Simulation summary

r²SCAN+rVV10 predicts that Ba3SrPt (No. 12) has an elastic stiffness constant C46 of -2.1 GPa.
HSE06 predicts that Cd2SnPbGe2P2As2 (P1) has a highest Gamma-point phonon wavenumber of the calculated cell of 329.6 cm^-1 and an energy of mixing ΔE_mix (reference states: CdSnGePAs and CdPbGePAs, both in space group P1) of 3.766 meV atom⁻¹.
r²SCAN+rVV10 predicts that OsICl6 (C2/m) has a magnetization M of 0.0 μ_B/atom.
r²SCAN+D3(BJ) gives Mg2VI6 (No. 2) a maximum spin magnetic moment on a single atom of 2.794 Bohr magnetons.
r²SCAN+rVV10 predicts that GaTe (No. 160) (for T = 600 K) has a κ_L along a in a single 100 nm grain of 4.7 W/(m K), a single-grain lattice thermal conductivity κ_l (b axis, 100 nm grain) of 4.7 W/(m K) and an intragrain lattice thermal conductivity along c for a grain size of 100 nm of 0.44 W/(m K).
r²SCAN + spin-orbit coupling gives electrons in ZnCl2 (P42/nmc) a 300 K Seebeck coefficient when doped to 1e+18 carriers per cubic centimeter of -372 μV K⁻¹, a 300 K Seebeck coefficient when doped to 1e+19 carriers per cubic centimeter of -185 μV K⁻¹ and a 300 K Seebeck coefficient when doped to 1e+20 carriers per cubic centimeter of -55 μV K⁻¹.
HSE06 gives the ordered Hg0.5Cd0.5O(11-20) surface (No. 166) (terminated by HgCdO2 over HgCdO2, from the bulk band edges) a surface electron affinity (EA) of 4.0 eV.
r²SCAN gives Ca3MgO4 (Cmmm) an elastic stiffness constant C11 of 244 GPa, an elastic stiffness constant C12 of 67.2 GPa, an elastic stiffness constant C13 of 64.4 GPa, an elastic stiffness constant C22 of 230 GPa, an elastic stiffness constant C23 of 76.9 GPa and an elastic stiffness constant C33 of 231 GPa.
LDA gives YSn3 (No. 63) (at 2 gigapascals) a D(E) averaged from about 0.2 eV below to about 0.2 eV above E_F of 0.364 states/eV per atom.
r²SCAN+rVV10 gives NaAs4O6Br (Pnma) a mean Bader effective charge Q_B of Na of 0.90 e, a mean Bader effective charge Q_B of As of 1.79 e, a mean Bader effective charge Q_B of O of -1.23 e and a mean Bader effective charge Q_B of Br of -0.68 e.
r²SCAN+rVV10 predicts that Pt(110) on an YCrO3(001) substrate (remark: this method failed a lab check: work of separation) has an ideal work of separation (W_sep) of 2.27 J m⁻².
HSE06 predicts that ErTmH2I4 (P-6m2) (remark: 4f levels left out) has a calculated E_g (direct) of 3.99 eV, a calculated electronic band gap E_g with SOC included of 3.51 eV and a calculated SOC-corrected minimum direct gap of 3.86 eV.
r²SCAN+rVV10 predicts that C6H4Br2S3 (No. 14) has an effective mass of electrons of 4.30 mₑ.
r²SCAN+rVV10 gives AlGaN2(010) on a Ta(100) substrate (remark: this method missed its lab check) a bulk static ε_r of the film material along the surface normal of 8.62 and a high-frequency relative permittivity ε_∞ of the film's bulk crystal along the interface normal of 4.74.
r²SCAN gives Cr2Co3Ni3 (No. 47) an imaginary dielectric function ε_2 (interband only) at 3 eV of 20 and an imaginary dielectric function ε_2 (interband only) at 5 eV of 5.9.
HSE06+D3 gives Cs2CdPb (Cmcm) a magnetization M of 0.0 μ_B/atom.
r²SCAN gives Co2Ta11Se8 (Pnnm) a bulk modulus B_0 of 86 GPa.
r²SCAN gives CaYLi2In2 (P-3m1) a V/N of 25 Å³/atom.
r²SCAN+rVV10 gives Bi2MnTe4 (No. 12) an electron effective mass along the b axis of 0.51 mₑ, an effective mass of electrons at an angle of 7° to [10−1] of 0.66 mₑ and an effective mass of electrons at an angle of 16° to [101] of 0.76 mₑ.
r²SCAN+rVV10 with HSE06 band edges predicts that a HfS2(0001)/GeSe(100) heterostructure has a valence band step from GeSe to HfS2 of -1.43 eV and a conduction band step from GeSe to HfS2 of -0.917 eV.
r²SCAN predicts that TaFe4Ni (No. 216) has a formation enthalpy of 0.0 eV per atom.
r²SCAN predicts that La3Cu2Ga9 (No. 71) has an absorption cross section per particle volume (C_abs/V) for a small sphere immersed in water, 400 to 700 nm of 13 μm²/μm³ and an absorption cross section per particle volume (C_abs/V) for a small sphere immersed in water, 700 to 1350 nm of 4.3 μm²/μm³.
r²SCAN predicts that Zr3GeO (No. 63) has a lattice vibrational free energy at 50 K of 40 meV atom⁻¹, a lattice vibrational free energy at 100 K of 38 meV atom⁻¹, a lattice vibrational free energy at 200 K of 24 meV atom⁻¹, a lattice vibrational free energy at 298 K of 1 meV atom⁻¹, a lattice vibrational free energy at 600 K of -113 meV atom⁻¹ and a lattice vibrational free energy at 1000 K of -323 meV atom⁻¹.
r²SCAN shifted to the HSE06 gap gives half-Heusler ErAuSn (F-43m) a linear absorption coefficient (direct transitions, 589 nm) of 49 per μm and an ideal solar conversion efficiency of a 0.5 micron thick PV cell without phonon-assisted absorption of 0.3 %.
r²SCAN + spin-orbit coupling predicts that p-type transport in Ba3Si6O12N2 (No. 147) has a 600 K Seebeck coefficient when doped to 1e+18 carriers per cubic centimeter of 758 μV K⁻¹, a 600 K Seebeck coefficient when doped to 1e+19 carriers per cubic centimeter of 560 μV K⁻¹, a 600 K Seebeck coefficient when doped to 1e+20 carriers per cubic centimeter of 363 μV K⁻¹ and a 600 K Seebeck coefficient when doped to 1e+21 carriers per cubic centimeter of 170 μV K⁻¹.
LDA gives ordered BiSbSe0.5S0.5Te2 (No. 10) a lowest q = 0 optical phonon frequency ν_opt (minus sign if imaginary) of 44.37 cm^-1.
r²SCAN + spin-orbit coupling predicts that p-type transport in SrSc2O4 (No. 63) has a (PF/τ)_max (300 K) of 16 ×10¹⁰ W/(m K² s), a (PF/τ)_max (600 K) of 31 ×10¹⁰ W/(m K² s) and a (PF/τ)_max (900 K) of 38 ×10¹⁰ W/(m K² s).
r²SCAN+rVV10 with HSE06 band edges predicts that WSe2(0001) covered by SrPd2(111) (remark: this method failed a lab check: a barrier's change between two metals on one substrate) has a Schottky barrier to the conduction band of 0.342 eV and a Schottky barrier to the valence band of 1.07 eV.
r²SCAN gives ScZr2InB (No. 123) an elastic stiffness constant C11 of 257 GPa, an elastic stiffness constant C12 of 38.9 GPa, an elastic stiffness constant C13 of 38.0 GPa, an elastic stiffness constant C33 of 223 GPa, an elastic stiffness constant C44 of 73.1 GPa and an elastic stiffness constant C66 of 71.5 GPa.
r²SCAN gives the Hf3SiO8(101) surface (No. 121) (terminated by O over Hf and O) a mean specific surface energy of 1.69 J m⁻², an occupied surface-state level above the bulk VBM of 0.18 eV, an energy of the lowest unoccupied surface state below the CBM of 0.52 eV and a mean direction-averaged surface stress (tensile positive) of 3.0 N/m.
r²SCAN predicts that ordered Mg0.5Cd0.5S (No. 115) has a Mg RMS displacement per axis at 0 K of 0.060 Å, a Cd RMS displacement per axis at 0 K of 0.046 Å and a S RMS displacement per axis at 0 K of 0.054 Å.
r²SCAN+rVV10 predicts that C16H11Cl2CuN3O2 (No. 2) has a V_zz(Cu) of -10.6 ×10²¹ V/m², an EFG asymmetry parameter η at the Cu site of 0.49, an absolute value of the nuclear quadrupole coupling constant of copper of 56.5 MHz and a highest-frequency Cu NQR line of 29.4 MHz.